Simulation summary

GaMoO4 (space group I41md) / r2SCAN+U / bulk over shear modulus: 2.11 / longitudinal sound speed: 7.75 km/s / transverse sound speed: 4.18 km/s / mean sound speed: 4.66 km/s / Debye temperature: 632 K / minimum lattice thermal conductivity: 1.9 W/(m K)
PuBaK₂F₈ (space group I4̄m2) / DFT (r2SCAN) / energy above hull: 6 meV/atom / cohesive energy: 4.91 eV/atom / density: 4.85 g/cm³ / formation energy with spin-orbit coupling: -3.736 eV/atom
V₂Ta₂BaO₁₁ (space group R3̄m) / DFT (r2SCAN) / distance to the next valence band: 0.08 eV
ordered Mg₀.₅Cd₀.₅O (space group R3̄m), biaxially strained by -1% in the (0001) plane / rev-vdW-DF2 / energy relative to the unstrained cell: 2.098 meV/atom / mean in-plane stress, positive in tension: -2.771 GPa
FeO(OH)·H₂O (space group P2₁/c) / r2SCAN+U+rVV10 / bulk modulus: 100 GPa
MgRb₂Te₂ (space group Ibam) / DFT (r2SCAN) / net magnetic moment: 0.0 μB per atom
Ti5Ge2Sb2 (space group Cmce) / DFT (r2SCAN) / permittivity at 633 nm (ε1): 3.6 / permittivity at 633 nm (ε2): 13
wolframite-type indium tantalate, Ta 4f core electrons, reference: tantalum, in space group 229 / DFT (r2SCAN) / binding energy from the valence band top: 23.37 eV / binding energy shift: 1.77 eV / initial state part of the shift: -0.13 eV / screening part of the shift: 1.91 eV
WRu3 (space group P63/mmc) / DFT (r2SCAN) (remark: without LO-TO splitting) / highest zone-center phonon frequency: 250 cm⁻¹
MoTi₇ (space group P4/mmm) / hybrid DFT (HSE06) / lowest optical phonon at the zone centre (negative if imaginary): -267.5 cm⁻¹
DyOF (space group R-3m), Mg on Dy's site, in the growth that favours it most / r2SCAN with HSE06 band edges (remark: further charges may be stable) / formation energy with Fermi level in mid gap: 0.46 eV
LaP3O9 (space group C2221) / DFT (r2SCAN) / field gradient Vzz (La): 9.88 ×10²¹ V/m² / field gradient's asymmetry (La): 0.98 / quadrupole coupling size (La): 49.2 MHz / highest NQR line (La): 9.46 MHz
Al₃Au₃Ca (space group P2₁/m) / DFT (r2SCAN) / states at the Fermi level: 0.36 per eV per atom
Cu₂AgPS₄ (space group Pmn2₁), Cl_{S} defect, 4b site (0.22, 0.66, 0.63) / r2SCAN with HSE06 band edges / zero phonon line (electron capture at charge 0): 1.31 eV / relaxation energy (electron capture at charge 0): 0.58 eV / mean phonon energy (electron capture at charge 0): 30 meV / classical barrier to nonradiative capture (electron capture at charge 0): 0.24 eV / emission peak if radiative (electron capture at charge 0): 0.74 eV / emission width at 300 K (electron capture at charge 0): 0.43 eV
GaRhSr (space group P4/nmm), biaxially strained by +1.5% in the (001) plane / AM05 / density of states within about 0.2 eV of the Fermi level: 0.291 states/eV per atom / energy relative to the unstrained cell: 3.809 meV/atom / mean in-plane stress, positive in tension: 1.872 GPa
CdAuCs₂O (space group P2₁/m) / SevenNet-0 (machine-learned potential) (remark: doubtful: it relaxed to a cell whose proportions differ from the given one's by over 8%) / formation energy: -0.7 eV per atom
Cu₄Y₅Sb₃ (space group P3̄m1) / DFT (r2SCAN) / net magnetic moment: 0.0 μB per atom
Al₃Fe₁₄Dy₂ (space group R3m), double counting: fixed, bands: r2scan, kelvin: 600 / r2SCAN+DMFT at 600 K with a fixed double counting, paramagnetic, with an assumed rate for phonons / resistivity at 600 K by DMFT: 145 μΩ cm
SrCaAuAg (space group Amm2) / HSE12 / density of states within about 0.2 eV of the Fermi level: 0.466 states/eV per atom / mean Fermi velocity: 6.029 10⁵ m/s
PtAgAsO₆ (space group P3̄1c) / DFT (r2SCAN) / Curie Weiss temperature: -57 K / magnon bandwidth: 70 meV / slowest magnon speed: 27 km/s
4H-BaRuO3 (space group P63/mmc), dilute Si solute / DFT (r2SCAN) (remark: it replaces Ru) / heat of solution at saturation: 1.51 eV / change of volume: -6.2 Å³ per solute atom
TiAgKTe₃ (space group P2₁/m) / r2SCAN+rVV10 / volume: 29 Å³ per atom
Ir₆MnTi₅ (space group P2/m) / DFT (r2SCAN) / field gradient Vzz (Mn): -0.84 ×10²¹ V/m² / quadrupole coupling size (Mn): 6.74 MHz / highest NQR line (Mn): 2.02 MHz
GeHfO₃ (space group R3m) / hybrid DFT (HSE06) / formation energy: -2.6 eV per atom
HgBe3S3Se (space group R3m), +2% uniaxial strain along [11-20], other dimensions held / DD-r2SCANH / calculated band gap: 2.7 eV
tin(IV) pyrophosphate (SnP₂O₇) (space group P2₁/c) / DFT (r2SCAN) / bulk modulus: 46 GPa
Ba2ZnGa4Al3 (space group P-4m2) / DFT (r2SCAN) / superconducting gap: 0.023 meV / London penetration depth: 60 nm / coherence length: 4700 nm / Sommerfeld coefficient with phonon enhancement: 8.8 mJ/(K² mol of formula units) / states of both spins at Fermi level: 0.27 per eV per atom / plasma energy: 3.9 eV
ZnAu₄Ba₅ (space group P4/mmm) / DFT (r2SCAN) / resistivity times mean free path along worst axis: 18.6 ×10⁻¹⁶ Ω m²
Pb₂MoP₃O₁₁ (space group P2₁/c) / r2SCAN+U / field gradient Vzz (Mo): 5.97 ×10²¹ V/m² / field gradient's asymmetry (Mo): 0.04 / quadrupole coupling size (Mo): 3.17 MHz / highest NQR line (Mo): 0.952 MHz
CsBO2 (space group R-3c), electrons / r2SCAN+SOC / highest power factor over relaxation time (300 K): 3.1 ×10¹⁰ W/(m K² s) / highest power factor over relaxation time (600 K): 8.4 ×10¹⁰ W/(m K² s) / highest power factor over relaxation time (900 K): 15 ×10¹⁰ W/(m K² s)
La4SbS3 (space group Pmmm) / r2SCAN+rVV10 / bulk modulus: 76 GPa
Cu₃Ag₅ (space group C2/m), (100) facet, 13.5 Å thin film / r2SCAN+D3(BJ)-ATM / density of states within about 0.2 eV of the Fermi level: 0.306 states/eV per atom